Computed values

r2SCAN+rVV10 run on rhombohedral Ta2W3 in R-3m finished: DOS within ~0.2 eV of EF = 0.532 states/eV per atom
mBEEF run on tetragonal AlLa3Y2 in P4/mmm, constrained to the MgLa3Y2 lattice finished: DOS within ~0.2 eV of EF = 1.315 states/eV per atom
DFT (LDA) run on rhombohedral Pt3Au2 in R-3m, [11-20]–[0001] shear strain: +4.5% finished: DOS within ~0.2 eV of EF = 1.008 states/eV per atom
hybrid DFT (HSE06) run on rhombohedral ScInO in R-3m finished: DOS within ~0.2 eV of EF = 0.305 states/eV per atom
r2SCAN-L run on Fe in Fm-3m, +2.4% shear strain between [001] and [110] finished: DOS within ~0.2 eV of EF = 1.173 states/eV per atom, mean Fermi velocity ⟨vF⟩ = 4.170 10⁵ m/s, spin polarization ratio near the Fermi energy = 19.66 %, maximum local spin moment = 1.026 μB, strain energy Es = 16.39 meV per atom, shearing stress = 5.519 GPa; vs expt.: unstrained Fe (fcc, Fm-3m): ordered moment = 0.7 μB (for Fe, metastable fcc phase)
HSE12 run on rhombohedral CaAu2Al in R-3m finished: DOS within ~0.2 eV of EF = 0.347 states/eV per atom, mean Fermi velocity ⟨vF⟩ = 10.02 10⁵ m/s
DFT-PBEsol run on tetragonal Y2Pt4ZnGa3 in P-4m2, -3.6% [110] uniaxial strain finished: DOS within ~0.2 eV of EF = 0.433 states/eV per atom, strain energy Es = 10.94 meV per atom, σ (uniaxial, tension positive) = -5.673 GPa
DFT (LDA) run on Mn2Fe in C2/c, (001) surface, 9.8 Å film finished: DOS within ~0.2 eV of EF = 1.307 states/eV per atom
r2SCAN+rVV10 run on tetragonal CoGa2 in P4/mmm finished: DOS within ~0.2 eV of EF = 0.503 states/eV per atom, mean Fermi velocity ⟨vF⟩ = 5.612 10⁵ m/s, Drude ħω_p (rms average over x, y and z) = 5.989 eV, bare in-plane plasma frequency ωp,ab = 6.486 eV, free-carrier plasma energy in the c direction = 4.844 eV, (ρλ)_avg over directions = 9.255 10⁻¹⁶ Ω m²
HSEsol run on tetragonal ordered Cs0.5K0.5AlPb in P4mm (remark: doubtful: the k-mesh, or the interpolation on it, may be too coarse) finished: DOS within ~0.2 eV of EF = 0.096 states/eV per atom
DFT (LDA) run on tetragonal TaPt in P4/nmm finished: DOS within ~0.2 eV of EF = 0.483 states/eV per atom, mean Fermi velocity ⟨vF⟩ = 5.135 10⁵ m/s
DFT (r2SCAN) run on CsCl-type RuSi in Pm-3m finished: DOS within ~0.2 eV of EF = 0.100 states/eV per atom
DFT (r2SCAN) run on Ta7Ni in Im-3m, +2.25% biaxial strain in the (110) plane, other dimensions held finished: DOS within ~0.2 eV of EF = 1.074 states/eV per atom, average of the two in-plane principal stresses (tension taken as positive) = 8.794 GPa
r2SCAN+rVV10 run on cubic Al3Ge in Fm-3m (remark: doubtful: the k-mesh, or the interpolation on it, may be too coarse) finished: DOS within ~0.2 eV of EF = 0.351 states/eV per atom, mean Fermi velocity ⟨vF⟩ = 13.68 10⁵ m/s
DFT-PBEsol run on hexagonal MoCo3 in P63/mmc, constrained to the MoRh3 lattice finished: DOS within ~0.2 eV of EF = 1.025 states/eV per atom, spin polarization ratio near the Fermi energy = -4.64 %, maximum local spin moment = 0.627 μB
DFT-PBEsol run on La3Ga2Ge4, (001) thin film, approximately 8 Å thick, indexed in the ordered unit cell, with In on the outermost Ga sites finished: DOS within ~0.2 eV of EF = 0.499 states/eV per atom